crystal, symmetry, functional, remark, result
FeAl, Pm-3m, MEAM (force field), -, cell volume V (2 atoms) 24.88 Å³
Rb₂AgRhF₆, Fm3̄m, rev-vdW-DF2, -, volume of the unit cell 659.4 Å³; number of formula units Z 4
Ag₆SnTe₄, Fmm2, r2SCAN+rVV10, -, unit cell volume 1103 Å³; number of formula units Z 4
TiV₂NbS₈, Cmm2, PBEsol, -, conventional cell volume 435.3 Å³; number of atoms in the cell 24
CaAgSF, Ibca, r²SCAN, -, unit-cell volume 553.0 Å³; number of formula units Z 8
Na₂WSe₄, P6̄2m, PBE, -, cell volume V 502.3 Å³; number of atoms in the cell 21
Zn₂VN₃, Cmc2₁, r2SCAN+rVV10, -, volume of the unit cell (24 atoms) 272.9 Å³; volume per atom 11.37 Å³
Pb₄Cd₂Se₃S₃, C2, PBEsol, doubtful: it relaxed to a cell whose proportions differ from the given one's by over 8%, volume of the unit cell 600.7 Å³; number of formula units Z 2; volume per atom 25.03 Å³
VMo2S4, C2/m, MACE-MPA-0 (machine-learned potential), not the ground state, unit cell volume (14 atoms) 223.3 Å³
SnGeSi₆, Cm, PBE, -, cell volume V 361.1 Å³; number of formula units Z 2; volume per atom 22.57 Å³
La2Rh2PdSn3, Amm2, PBEsol, -, unit cell volume 366.0 Å³; number of atoms in the cell 16; volume per atom 22.88 Å³
zirconium(IV) sulfide, P2₁/c, PBE+D3(BJ), -, unit cell volume (12 atoms) 236.7 Å³; volume per atom 19.72 Å³